cubic TiFeZn<sub>4</sub> (No. 216) by r²SCAN => magnetisation 0.070 T, spin polarisation at Fermi level 18 %
monoclinic GdMoN<sub>3</sub> (No. 15), at 300 K by r²SCAN => median speed (heat carriers along the worst direction) 1.8 km/s, median lifetime (heat carriers along the worst direction) 13 ps
monoclinic BaCuFeF<sub>7</sub> (No. 5) by r2SCAN+U => elastic constant (C11) 130 GPa, elastic constant (C12) 38.8 GPa, elastic constant (C13) 47.7 GPa, elastic constant (C22) 103 GPa, elastic constant (C23) 59.9 GPa, elastic constant (C33) 79.8 GPa
(010) orthorhombic HgBeS<sub>2</sub> surface (No. 33), S termination above HgBe by r²SCAN => tensile surface stress averaged over directions 0.1 N/m
monoclinic Sr<sub>2</sub>AgCuSe<sub>4</sub> (No. 12) by r²SCAN => lowest optical phonon at the zone centre (negative if imaginary) 10.57 cm⁻¹
cubic NaBi<sub>3</sub> (No. 221) by linear response in PBEsol => electron-phonon coupling λ 1.67
tetragonal Mg<sub>4</sub>CdS<sub>5</sub> (No. 119), S vacancy defect (Vac<sub>S</sub>), site 4f at 0 0.5 0.05 by r2SCAN with HSE06 band edges => unpaired electrons (charge +2) 0.00, unpaired electrons (charge 0) 0.00, unpaired electrons (charge -1) 1
LiSr8 (I4/mmm) by r²SCAN => density 2.49 g/cm³, cohesive energy 1.73 eV/atom
Nb2Te3 (P21/m) by HSE06 => theoretical band gap with spin-orbit coupling 0.00 eV
cubic Ti<sub>3</sub>CBi (No. 221) by r²SCAN => density 7.64 g/cm³, energy above competing phases 150 meV/atom, cohesive energy 5.23 eV/atom, states at Fermi level 0.94 per eV per atom
orthorhombic RaCuScS<sub>3</sub> (No. 63) by r²SCAN => field gradient Vzz (Sc) 1.02 ×10²¹ V/m², field gradient's asymmetry (Sc) 0.37, quadrupole coupling size (Sc) 5.41 MHz, highest NQR line (Sc) 1.14 MHz
hexagonal CrSnO<sub>2</sub> (No. 194), at 600 K by r2SCAN+U (remark: metallic, and in good metals electrons carry most of the heat; the lattice part leaves out scattering by electrons, so may be too high) => lattice thermal conductivity 11 W/(m K), isotopically pure lattice thermal conductivity 11 W/(m K), lattice thermal conductivity in 100 nm grains 8.6 W/(m K), lattice thermal diffusivity 3.8 mm²/s, isochoric heat capacity 2.93 MJ/(m³ K), heat capacity weighted anharmonic linewidth percent of frequency 4.5
tetragonal Mg<sub>2</sub>HgZnSe<sub>4</sub> (No. 121) by HSE06 => theoretical band gap 2.1 eV
Sc6WO12 (R-3), W vacancy by HSE06 => transition level above valence band (+4/+3) 0.99 eV, transition level below conduction band (+4/+3) 3.66 eV, transition level above valence band (-1/-2) 1.99 eV, transition level below conduction band (-1/-2) 2.67 eV, transition level above valence band (-2/-6) 2.60 eV, transition level below conduction band (-2/-6) 2.06 eV
trigonal BaSrAg<sub>2</sub>P<sub>2</sub> (No. 164), -2.4% biaxial strain in the (0001) plane by PET-MAD-S 1.6 (machine-learned potential) => volume 24 Å³/atom
trigonal FrMo(SO<sub>4</sub>)<sub>2</sub> (No. 147) by r2SCAN+U => nearest neighbours (S–O) 1.45 Å, nearest neighbours (Mo–O) 2.12 Å, nearest neighbours (Fr–O) 3.18 Å